DFT results

r2SCAN, from the optical spectrum run on Y4Ge2N (space group I4/mmm) finished: intraband plasma energy ħω_p = 2.59 eV
HSE06 + SOC run on SnTe (space group Pnma), electrons finished: maximum PF/τ at 600 K with a Seebeck coefficient of at least 100 μV/K in magnitude = 23 ×10¹⁰ W/(m K² s), maximum PF/τ at 900 K with a Seebeck coefficient of at least 100 μV/K in magnitude = 61 ×10¹⁰ W/(m K² s)
DFT (LDA) run on CsCl-type FeV, under biaxial strain of -1% in the (001) plane finished: DOS near E_F (about ±0.2 eV) = 1.493 states/eV per atom, average electron speed at the Fermi level = 2.619 10⁵ m/s, DOS spin polarization near E_F = 54.65 %, largest single-site spin moment (m_max) = 0.688 Bohr magnetons, E(ε) − E(0) = 1.143 meV atom⁻¹, average in-plane stress (tensile positive) = -1.527 GPa [measured: unstrained FeV (Pm-3m): ordered moment = 0.91 μB (for Fe, ordered alloy, average Fe moment)]
DFT-r2SCAN run on LaPdAgSn2 (space group P4/nmm) finished: 5d-projected electron count per La site in the occupied bands = 2.1, centroid of the occupied La 5d PDOS (E_F = 0) = -2.11 eV, 4f-projected electron count per La site in the occupied bands = 0.2, centroid of the occupied La 4f PDOS (E_F = 0) = -1.46 eV, 4d-projected electron count per Pd site in the occupied bands = 9.3, centroid of the occupied Pd 4d PDOS (E_F = 0) = -3.61 eV
DFT-r2SCAN run on HfTi3Sb2As2 (space group P3m1) (remark: metallic, and in good metals electrons carry most of the heat) finished: ratio of bulk to shear moduli (K/G) = 1.71, longitudinal sound velocity = 5.19 km s⁻¹, shear sound velocity = 2.98 km s⁻¹, Debye velocity = 3.31 km s⁻¹, θ_D = 364 K, κ_min = 0.85 W/(m K)
HSE06 + SOC run on La2MgPtO6 (space group R-3), holes finished: (PF/τ)_max (300 K) = 14 ×10¹⁰ W/(m K² s), (PF/τ)_max (600 K) = 19 ×10¹⁰ W/(m K² s), (PF/τ)_max (900 K) = 17 ×10¹⁰ W/(m K² s)
DFT-r2SCAN run on Pt2AgZn (space group P4/mmm) finished: net magnetization = 0.00 μ_B/atom
DFT-r2SCAN run on Ba2MnO3 (space group Immm) finished: lowest zone-center optical phonon frequency (negative if imaginary) = 93.90 cm^-1